Simulation summary

When Sb2O5 (space group Cmcm, orthorhombic) is calculated with PBE+D3(BJ), the cell volume (Z = 4) is 392.0 Å³.

We ran r2SCAN meta-GGA on AlPt2 (space group I4/mmm) and found that its unit cell volume is 87.64 Å³ and its number of formula units Z is 2.

When SrPd2As2 (space group P4/mmm, tetragonal) is calculated with r2SCAN meta-GGA, the unit cell volume is 101.2 Å³ and the number of atoms in the cell is 5.

We ran DFT (PBE) on Hf3TiO8 (space group Cmmm) and found that its volume of the conventional unit cell (24 atoms) is 255.6 Å³.